Calculated properties

Q: What does MACE-MPA-0 (machine-learned potential) give for hexagonal nickel trialuminide (P-6m2, No. 187)?
A: The unit cell volume is 57.75 Å³ and the number of atoms in the cell is 4.

Q: What does r2SCAN meta-GGA give for orthorhombic Mg2SbAsO6 (Cmcm, No. 63)?
A: The unit cell volume (Z = 4) is 518.4 Å³ and the volume per atom is 12.96 Å³.

Q: What does r2SCAN+D3(BJ) give for orthorhombic carbon dioxide (Pnma, No. 62) (remark: doubtful: two programs disagree under rVV10)?
A: The unit cell volume (12 atoms) is 168.2 Å³.

Q: What does revTPSS give for rhombohedral potassium metaborate (R-3c, No. 167)?
A: The unit cell volume (hexagonal axes) is 1058 Å³, the number of atoms in the cell is 72 and the volume per atom is 14.70 Å³.

Q: What does PET-OMAD-S (machine-learned potential) give for ZrAl3-type Pd3In (I4/mmm, No. 139)?
A: The unit cell volume (16 atoms) is 250.0 Å³.

Q: What does r2SCAN meta-GGA give for cubic CaMgGe (F-43m, No. 216)?
A: The unit cell volume is 308.8 Å³, the number of atoms in the cell is 12 and the volume per atom is 25.73 Å³.

Q: What does r2SCAN meta-GGA give for tetragonal YTiGe (I4/mmm, No. 139)?
A: The unit cell volume is 254.0 Å³, the number of formula units Z is 4 and the volume per atom is 21.17 Å³.

Task: estimate the r2SCAN meta-GGA result for orthorhombic Ta5Sb (Cmmm, No. 65).
Answer: unit cell volume (12 atoms) 220.8 Å³

Q: What does DFT-LDA give for monoclinic Ge4SSe3 (Pm, No. 6)?
A: The unit cell volume is 169.1 Å³ and the number of formula units Z is 1.

Q: What does r2SCAN meta-GGA give for hexagonal W9Au3C8 (P-6m2, No. 187)?
A: The unit cell volume is 235.0 Å³ and the number of formula units Z is 1.

Q: What does PBEsol+D3 give for cubic potassium cadmium fluoride?
A: The unit cell volume (5 atoms) is 82.53 Å³.

Task: estimate the GGA-PBEsol result for orthorhombic Li2SiS3 (Imm2, No. 44).
Answer: unit cell volume 230.1 Å³ and number of atoms in the cell 12

Task: estimate the r2SCAN meta-GGA result for galena (lead sulfide).
Answer: unit cell volume (8 atoms) 212.6 Å³

Task: estimate the GGA-PBEsol result for SnPb5SeTe5 (Cm).
Answer: unit cell volume 771.4 Å³ and number of atoms in the cell 24

Q: What does r2SCAN meta-GGA give for orthorhombic Fe4Si3Ge3 (C222, No. 21)?
A: The unit cell volume is 501.5 Å³, the number of formula units Z is 4 and the volume per atom is 12.54 Å³.

Task: estimate the r2SCAN meta-GGA result for orthorhombic Y3Ni2Si2 (Immm, No. 71).
Answer: unit cell volume 282.0 Å³, number of formula units Z 2 and volume per atom 20.14 Å³

Task: estimate the HSE06 hybrid DFT result for tetragonal Cu2Co2PtNi (P4/mmm, No. 123) (remark: doubtful).
Answer: unit cell volume 77.80 Å³ and number of atoms in the cell 6

Q: What does r2SCAN meta-GGA give for Pb2Y2O7 (Fd-3m)?
A: The unit cell volume is 1213 Å³ and the number of formula units Z is 8.

Q: What does revPBE give for CuGaSeTe (I212121)?
A: The unit cell volume (Z = 4) is 425.6 Å³.

Task: estimate the r2SCAN meta-GGA result for orthorhombic La6Cu5Sb8 (P2221, No. 17).
Answer: unit cell volume (Z = 2) 962.2 Å³

Task: estimate the MACE-MPA-0 (machine-learned potential) result for rhombohedral GaAsO3 (R3m, No. 160).
Answer: unit cell volume (hexagonal axes) 200.2 Å³ and number of atoms in the cell 15

Task: estimate the r2SCAN+rVV10 result for tetragonal TiPtAl5 (P4/mmm, No. 123).
Answer: unit cell volume 113.7 Å³, number of atoms in the cell 7 and volume per atom 16.24 Å³

Q: What does r2SCAN meta-GGA give for tetragonal Ag4CuAuTa2Te8 (I-4m2, No. 119)?
A: The unit cell volume is 1014 Å³ and the number of atoms in the cell is 32.

Task: estimate the TM result for trigonal MgLaNi2As2 (P-3m1, No. 164).
Answer: unit cell volume (Z = 1) 101.2 Å³

Task: estimate the r2SCAN meta-GGA result for tetragonal ZrFe4Al8 (I4/mmm, No. 139).
Answer: unit cell volume (26 atoms) 366.6 Å³ and volume per atom 14.10 Å³

Task: estimate the GGA-PBEsol result for orthorhombic YAl2GaN4 (Cmmm, No. 65).
Answer: unit cell volume 163.8 Å³ and number of atoms in the cell 16

Task: estimate the r2SCAN meta-GGA result for cubic CoNi3H8 (Pm-3m, No. 221).
Answer: unit cell volume (12 atoms) 64.44 Å³

Q: What does MACE-MPA-0 (machine-learned potential) give for trigonal CsKNaAs (P-3m1, No. 164)?
A: The unit cell volume is 306.5 Å³ and the number of formula units Z is 2.

Q: What does GGA-PBE give for cubic SnSi7 (P-43m, No. 215)?
A: The unit cell volume is 177.1 Å³, the number of formula units Z is 1 and the volume per atom is 22.14 Å³.

Q: What does r2SCAN meta-GGA give for monoclinic Sr2ZnNAs (P21/m, No. 11)?
A: The unit cell volume is 226.2 Å³ and the number of atoms in the cell is 10.

Task: estimate the r2SCAN meta-GGA result for In3PSb2 (Imm2).
Answer: unit cell volume (Z = 2) 381.0 Å³

Q: What does r2SCAN meta-GGA give for cubic Mg6HfS8 (Fm-3m, No. 225)?
A: The unit cell volume (60 atoms) is 1134 Å³.